Calculated properties

TlLa₂Ge₂ (P4/mbm, #127) | r2SCAN | conventional cell volume (10 atoms): 271.6 Å³
magnesium cyanamide (MgCN₂) (R3̄m, #166) | LDA | conventional cell volume (hexagonal axes): 125.3 Å³ | number of atoms in the cell: 12
Pt₂Pd₄AsTe₁₁ (P3̄m1, #164) | r2SCAN | conventional cell volume: 888.1 Å³ | number of atoms in the cell: 36
MnCeBa₂S₅ (Cmc2₁, #36) | r2SCAN+rVV10 | conventional cell volume: 946.8 Å³ | number of atoms in the cell: 36
W2ReC3 (P-62c) | PBEsol | conventional cell volume (12 atoms): 121.4 Å³
Sb₂STe₂ (R3m, #160) | PET-MAD-S 1.6+D3(BJ) (machine-learned potential) | conventional cell volume (hexagonal axes): 442.8 Å³ | number of atoms in the cell: 15
NaH₂N (P2₁/m, #11) | SG4 | conventional cell volume: 75.64 Å³ | number of formula units Z: 2
Rb₂AsAgCl₆ (Fm3̄m, #225) | HSE06 | conventional cell volume (Z = 4): 1122 Å³